DFT results

We ran r²SCAN+U+rVV10 on trigonal V2WBr12 (P-31m) (remark: the magnetic order is undecided) and found that its magnetic moment is 4.00 μB per formula unit.
When cubic Ti<sub>3</sub>Sn (Fm-3m, cubic) is calculated with PBE, the net moment per formula unit is 1.68 μB.
We ran B3LYP on tetragonal LuY<sub>3</sub>In<sub>4</sub>(AsO<sub>4</sub>)<sub>8</sub> (I-42m, tetragonal) and found that its total magnetic moment per formula unit is 0.00 μB.
When triclinic As<sub>2</sub>I<sub>4</sub> (P-1, triclinic) is calculated with r2SCAN, the magnetic moment is 0.00 μB/formula unit.
We ran r²SCAN+U on tetragonal PbMg<sub>24</sub>Zn<sub>4</sub>Ni<sub>3</sub>O<sub>32</sub> (I4/mmm, tetragonal) (remark: the magnetic order is undecided) and found that its net moment is 2.00 μB per formula unit.
When beta-ZrNCl is calculated with r²SCAN+D4, the total spin moment per formula unit is 0.00 μB.
We ran r2SCAN on trigonal MgZrIrGa (P-3, trigonal) and found that its total spin moment is 0.00 μB/formula unit.
When BaSrMo2O8 (I-4) is calculated with HSE06, the total magnetic moment is 0.00 μB per formula unit.
When CaLaAlSiN4 (I-4) is calculated with HSE06, the total spin moment is 0.00 μB/formula unit.
We ran r2SCAN on Ti2RuBe (Fm-3m) and found that its total spin moment is 0.00 μB/formula unit.
We ran r2SCAN on TaRu3 (P-6m2) and found that its net magnetic moment is 0.00 μB/formula unit.
We ran r2SCAN on tetragonal OsIrBeB<sub>2</sub> (P4/nmm, tetragonal) and found that its net moment is 0.00 μB/formula unit.
When triclinic V<sub>14</sub>Mo<sub>14</sub>O<sub>76</sub>Te (P1, triclinic) is calculated with r²SCAN+rVV10 (remark: the magnetic order is undecided), the magnetic moment per formula unit is 6.00 μB.
We ran PBEsol on tetragonal NiMn (P4/mmm, tetragonal) and found that its total magnetic moment per formula unit is 0.00 μB.
We ran r²SCAN+U on orthorhombic CuNi<sub>3</sub>O<sub>6</sub> (Cmmm, orthorhombic) and found that its net moment is 0.99 μB per formula unit.
We ran r2SCAN on 2H-CuAlO<sub>2</sub> (P6<sub>3</sub>/mmc, hexagonal) and found that its total spin moment is 0.00 μB/formula unit.
We ran r²SCAN+rVV10 on Lu4PbC2Sb (P-6m2) and found that its total spin moment is 0.00 μB per formula unit.
When tetragonal Sr<sub>2</sub>AgSi<sub>2</sub>O<sub>7</sub> (P-42<sub>1</sub>m, tetragonal) is calculated with r2SCAN, the net magnetic moment per formula unit is 0.00 μB.
When tetragonal CoPt<sub>2</sub>Zn (I4/mmm, tetragonal) is calculated with r2SCAN, the total spin moment per formula unit is 2.35 μB.
When hexagonal KBaAu<sub>4</sub> (P6/mmm, hexagonal) is calculated with r2SCAN, the net moment is 0.00 μB/formula unit.
When orthorhombic EuMnO<sub>3</sub> (Pnma, orthorhombic) is calculated with HSEsol, the net moment is 2.0 μB/formula unit.
We ran r2SCAN on trigonal TiV<sub>3</sub>In<sub>2</sub>C<sub>2</sub> (P3m1, trigonal) and found that its net moment per formula unit is 0.00 μB.
When orthorhombic LiZnTaO<sub>4</sub> (Imma, orthorhombic) is calculated with r²SCANh, the magnetic moment per formula unit is 0.00 μB.
We ran LAK on monoclinic Ba<sub>24</sub>Ca<sub>24</sub>Mg<sub>23</sub>Si<sub>3</sub>P<sub>46</sub> (Cm, monoclinic) and found that its total magnetic moment is 0.00 μB/formula unit.
When Na2CoSnO4 (Pc) is calculated with PBE+U (remark: another spin order may be lower), the magnetic moment is 3.00 μB per formula unit.
We ran r2SCAN on orthorhombic LiNiSi<sub>2</sub> (Cmcm, orthorhombic) and found that its magnetic moment is 0.00 μB per formula unit.
When tetragonal Ti<sub>4</sub>AlGe<sub>7</sub> (I-4m2, tetragonal) is calculated with PBEsol, the net magnetic moment is 0.00 μB per formula unit.
We ran r²SCAN+rVV10 on CdZn4Te5 (P3m1) and found that its net magnetic moment is 0.00 μB per formula unit.
When orthorhombic BaSbO<sub>2</sub>Cl (Cmcm, orthorhombic) is calculated with rev-vdW-DF2, the total spin moment is 0.00 μB/formula unit.
We ran r2SCAN on Cs2PdBiAs (Ama2) and found that its total spin moment is 0.00 μB/formula unit.
When orthorhombic CdVO<sub>3</sub> (Pnma, orthorhombic) is calculated with r²SCAN+U, the net magnetic moment is 1.0 μB/formula unit.
We ran r2SCAN on DyNiAl (P-62m) (remark: 4f moments left out) and found that its magnetic moment per formula unit is 0.00 μB.